Computed values

The Mössbauer hyperfine parameters of 193Ir in CaIr<sub>4</sub>In<sub>2</sub>Ge<sub>4</sub> (I-42m) was studied in r2SCAN, where its isomer shift against Ir metal (Ir) equals -0.33 mm/s.

The Mössbauer hyperfine parameters of 193Ir in RhIrPt<sub>14</sub> (Amm2) was studied in r2SCAN, where its isomer shift against Ir metal (Ir) equals -0.48 mm/s.

The 193Ir Mössbauer spectrum of Li4CoIrO6 (C2) was studied in r2SCAN, where its isomer shift against Ir metal (Ir) equals 0.02 mm/s.

Within r2SCAN, the Mössbauer hyperfine parameters of 193Ir in FeCr<sub>2</sub>IrO<sub>8</sub> (Cmmm) is found to have an isomer shift against Ir metal (Ir) of -0.07 mm/s.